Computed values

When hexagonal CaPRh (space group P63/mmc) is calculated with r²SCAN+rVV10, the volume of the conventional unit cell is 115.6 Å³ and the number of atoms in the cell is 6.

We ran HSE06 on orthorhombic Ag2SSnTe2 (space group Cmc21) and found that its volume of the conventional unit cell (24 atoms) is 728.9 Å³.

We ran TPSS on tetragonal IrPt12Rh2 (space group I4/m) and found that its volume of the conventional unit cell is 452.2 Å³ and its number of atoms in the cell is 30.

We ran WC on tetragonal AlNb2W (space group P4/mmm) and found that its volume of the conventional unit cell is 66.49 Å³ and its number of atoms in the cell is 4.